Simulation summary

At the r²SCAN level, ZnInAlF₆ (space group Imma) shows a mean Zn Bader volume of 8.4 Å3, a mean In Bader volume of 32.1 Å3, a mean Al Bader volume of 3.0 Å3 and a mean F Bader volume of 13.9 Å3.
According to r²SCAN, YCu₂ (space group P6/mmm) has an unscreened intraband plasma energy of 5.57 eV, a smallest principal Drude plasma energy ħω_p of 4.57 eV, an energy of the lowest plasmon mode of 5.48 eV, a quasi-static Q_LSPR (−ε1/ε2) at 633 nm of 1.7, an absorptance averaged over the solar spectrum in the opaque limit of 28 % and a VLT (10 nm film) of 50 %.